First-principles data

Calculations on Ta2NbC3 [C2/m] with PET-MAD-S 1.6 (machine-learned potential) yield a unit-cell volume (24 atoms) of 268.0 Å³. Calculations on C2H7N7 [Pnma] with r2SCAN+rVV10 yield a unit-cell volume of 611.2 Å³ and a number of atoms in the cell of 64. With r2SCAN+rVV10, we obtain for cubic GeTe [Fm-3m] a unit-cell volume (Z = 4) of 210.9 Å³. With GGA-PBEsol, we obtain for ordered ScZr0.5Ti0.5Co2 [P4/mmm] a unit-cell volume (8 atoms) of 114.1 Å³. Calculations on SnReSSe3 [Pm] with rVV10 yield a unit-cell volume of 143.2 Å³, a number of atoms in the cell of 6 and a volume per atom of 23.87 Å³. With r²SCAN, we obtain for NdCrBeB3 [Cmmm] a unit-cell volume of 274.3 Å³, a number of formula units Z of 4 and a volume per atom of 11.43 Å³. With PET-OMat-S (machine-learned potential), we obtain for Fe3CoNi2Zn2N2 [Fmmm] a unit-cell volume of 432.1 Å³, a number of formula units Z of 4 and a volume per atom of 10.80 Å³. With HISS, we obtain for Nb2Ir3Pt3 [Fmmm] a unit-cell volume (32 atoms) of 475.8 Å³ and a volume per atom of 14.87 Å³. With r2SCAN+rVV10, we obtain for LaBiOSe2 [P-3m1] a unit-cell volume (10 atoms) of 251.1 Å³ and a volume per atom of 25.11 Å³. Calculations on Ni2CuPb [Fm-3m] with HSE yield a unit-cell volume (Z = 4) of 220.2 Å³. With r2SCAN+D3(BJ), we obtain for F [I4/m] a unit-cell volume of 230.9 Å³ and a number of atoms in the cell of 16. Calculations on Sr6ZrO8 [Fm-3m] with rigid-ion Morse (force field) yield a unit-cell volume (Z = 4) of 1063 Å³. With r²SCAN, we obtain for Ti5Al2C2N [R-3m] a unit-cell volume (hexagonal axes) of 385.8 Å³, a number of atoms in the cell of 30 and a volume per atom of 12.86 Å³. Calculations on In3NAsSb [P3m1] with r²SCAN yield a unit-cell volume of 309.4 Å³ and a number of formula units Z of 2. With r²SCAN, we obtain for PtBiS [P213] a unit-cell volume of 256.6 Å³, a number of formula units Z of 4 and a volume per atom of 21.38 Å³. Calculations on MgGaF5 [C2/c] with r²SCAN yield a unit-cell volume (Z = 4) of 327.4 Å³.